formula, symmetry, functional, result
Ti2I3Cl3, Pm, r²SCAN+U+rVV10 shifted to the HSE06 gap, n_∞ 2.15; ε_inf 4.62; 589 nm refractive index 2.33; birefringence in the long-wavelength limit 0.242; Δn at 589 nm 0.355; direct absorption onset at α = 1 μm⁻¹ 2.36 eV
In₂ScFeO₆, R3, r²SCAN+U shifted to the HSE06 gap, n_∞ 2.06; ε_inf 4.26; 589 nm refractive index 2.12; birefringence in the long-wavelength limit 0.062; Δn at 589 nm 0.068; ν_d 25
PtHfSi, F-43m, r²SCAN shifted to the HSE06 gap, n_∞ 3.65; ε_inf 13.3; 589 nm refractive index 4.21; direct absorption onset at α = 1 μm⁻¹ 2.81 eV; calculated offset of the absorption onset above the band gap 1.12 eV; direct absorption onset at α = 10 μm⁻¹ 2.90 eV
C₅H₅BrCuN₃O₂, P2₁/c, r²SCAN+rVV10 shifted to the HSE06 gap, n_∞ 1.99; ε_inf 3.95; 589 nm refractive index 2.10; birefringence in the long-wavelength limit 0.433; Δn at 589 nm 0.569; direct absorption onset at α = 1 μm⁻¹ 1.85 eV
Mo₃O₁₆P₃, P-1, r²SCAN+U shifted to the HSE06 gap, n_∞ 2.02; ε_inf 4.07; 589 nm refractive index 2.07; birefringence in the long-wavelength limit 0.182; Δn at 589 nm 0.180; direct absorption onset at α = 1 μm⁻¹ 1.14 eV
La2ZnSe4, Fd-3m, r²SCAN+rVV10 shifted to the HSE06 gap, n_∞ 2.58; ε_inf 6.66; 589 nm refractive index 2.95; direct absorption onset at α = 1 μm⁻¹ 2.04 eV; calculated offset of the absorption onset above the band gap 1.05 eV; direct absorption onset at α = 10 μm⁻¹ 2.78 eV
Hg(IO3)2, P21, r²SCAN+rVV10 shifted to the HSE06 gap, n_∞ 2.10; ε_inf 4.42; 589 nm refractive index 2.17; birefringence in the long-wavelength limit 0.067; Δn at 589 nm 0.076; ν_d 23
C13H17BrO3, P21, r²SCAN+rVV10 shifted to the HSE06 gap, n_∞ 1.74; ε_inf 3.03; 589 nm refractive index 1.79; birefringence in the long-wavelength limit 0.329; Δn at 589 nm 0.404; ν_d 19